- D022 titanium trialuminide: r²SCAN ρ0λ along c 15.02 10⁻¹⁶ Ω m²